Computed values

PBE predicts that CoCr2O4 [#216] has a unit-cell volume (Z = 8) of 588.6 Å³.

r²SCAN+D3(BJ) predicts that ordered W0.25Mo0.75S2 [#187] has a unit-cell volume (12 atoms) of 215.0 Å³.

r2SCAN gives Br6PbPd [#15] a unit-cell volume of 977.6 Å³, a number of atoms in the cell of 32 and a volume per atom of 30.55 Å³.

r2SCAN predicts that TbZrVO6 [P4/nmm] has a unit-cell volume of 232.9 Å³ and a number of formula units Z of 2.

r²SCAN+rVV10 predicts that Cl6CsIn2Np [#146] has a unit-cell volume (hexagonal axes, Z = 3) of 1011 Å³.

r²SCAN+rVV10 gives BaCa2SbAs [P4mm] a unit-cell volume of 196.9 Å³ and a number of formula units Z of 1.

r²SCAN+rVV10 predicts that CaI8In3Tl3 [#166] has a unit-cell volume (hexagonal axes) of 1958 Å³ and a number of atoms in the cell of 45.

r2SCAN predicts that CaCu5-type Cu5Sr has a unit-cell volume (6 atoms) of 93.96 Å³.

PET-MAD-S 1.6 (machine-learned potential) predicts that HfAsBi [P4/nmm] has a unit-cell volume (Z = 2) of 143.6 Å³ and a volume per atom of 23.94 Å³.

LDA gives PbSe2Zn [#166] a unit-cell volume (hexagonal axes) of 623.2 Å³ and a number of atoms in the cell of 24.

r2SCAN gives CaInMg2 [#59] a unit-cell volume (Z = 2) of 211.6 Å³.

r2SCAN gives Ba2LaBiO6 [I4/m] a unit-cell volume of 340.8 Å³, a number of atoms in the cell of 20 and a volume per atom of 17.04 Å³.

r2SCAN gives GaTaTiW [#129] a unit-cell volume of 131.4 Å³, a number of formula units Z of 2 and a volume per atom of 16.42 Å³.

PBE predicts that B7H5O8 [#5] has a unit-cell volume (40 atoms) of 851.2 Å³ and a volume per atom of 21.28 Å³.

r2SCAN gives Ir2P2Sm [#152] a unit-cell volume of 271.9 Å³ and a number of formula units Z of 3.

r2SCAN gives β-O7Si2Y2 [#12] a unit-cell volume (Z = 2) of 286.8 Å³ and a volume per atom of 13.03 Å³.